Pnma Ni2Si(001) on I-42d SiO2(100), fit 2; r2SCAN+rVV10; shortest distance across the interface: 1.68 Å
triclinic Bi12O16F5 [P-1, triclinic]; r2SCAN meta-GGA; B/G: 1.93; longitudinal sound velocity vL: 3.06 km/s; transverse wave speed cT: 1.70 km/s; mean acoustic wave velocity: 1.89 km/s; TD: 224 K; κ_min: 0.57 W/(m·K)
orthorhombic iron telluride (FeTe) [Cmme, orthorhombic], (001)-oriented surface, Te termination above 2 Fe; r2SCAN+rVV10; out-of-plane displacement of outer tellurium atoms (positive away from the slab centre): 0.00 Å
PdPt3Ga4 [R3]; r2SCAN meta-GGA; ε″ (interband, 3 eV): 18; ε″ (interband, 5 eV): 7.6
orthorhombic BaCuAl [Pnma, orthorhombic]; r2SCAN meta-GGA; partial DOS of Ba 5d states at EF per eV and Ba atom: 0.27; partial DOS of Cu 3d states at EF per eV and Cu atom: 0.031; partial DOS of Al 3p states at EF per eV and Al atom: 0.14
monoclinic tin(II) phosphite (SnHPO3) [Cc, monoclinic], T = 300 K; r2SCAN+rVV10; intragranular κ_lat along the a axis (grain size 100 nm): 1.6 W/(m·K); b-axis lattice thermal conductivity of a single 100 nm grain: 0.92 W/(m·K); c-axis lattice thermal conductivity of a single 100 nm grain: 1.9 W/(m·K)
tetragonal Fe4Co5 [I4/mmm, tetragonal]; r2SCAN meta-GGA; E_form: -0.1 eV/atom
WSi2N4/bismuth selenide heterobilayer; r2SCAN+rVV10; adhesion energy: 16.1 meV Å⁻²; interface dipole: -0.128 eV
Fr2NiF6 [Fm-3m], +0.75% biaxial strain in the (001) plane; BEEF-vdW (remark: doubtful); me*: 4.80 m0
tetragonal V3Ga2 (100) surface [P4/mbm, tetragonal], film 6.5 angstroms in thickness; r2SCAN meta-GGA; mean nearest-neighbour (NN) spacing: 2.511 Å; height difference between the highest and lowest nuclei in the film: 5.614 Å; shortest interatomic distance: 2.501 Å
Rb3Tl3ZnF8 [R-3m]; r2SCAN meta-GGA; 4p orbital population per Rb atom (occupied states): 6.0; occupied Rb 4p band center relative to the valence band maximum: -8.64 eV; 6s orbital population per Tl atom (occupied states): 1.8; occupied Tl 6s band center relative to the valence band maximum: -2.44 eV; 6p orbital population per Tl atom (occupied states): 0.5; occupied Tl 6p band center relative to the valence band maximum: -2.65 eV
Ti4CSb2N [P-3m1]; mBEEF; mean density of states in a window of roughly ±0.2 eV centred on EF: 0.568 states/eV per atom
Y3ScIr4 [P4/mmm]; PET-OMat-S (machine-learned potential); softest optical mode frequency at q = 0 (negative if unstable): 52.48 1/cm
tetragonal Zn2TeSe [P-4m2, tetragonal]; r2SCAN with spin–orbit coupling; electrical conductivity per relaxation time σ/τ of the undoped material at 900 K: 0.0012 ×10¹⁸ per Ω m s
scheelite-type calcium tungstate (112)/ε-GaSe(0001); r2SCAN+rVV10; separation work: 0.28 J m⁻²; shortest distance across the interface: 2.91 Å; interface dipole: 0.03 eV
InAlN2 [Pmc21], C on N's site, site 2a at 0 0.19 0.59; r2SCAN with HSE06 band edges; acceptor level (-/0) above Ev: 1.22 eV; acceptor level (-/0) below Ec: 1.29 eV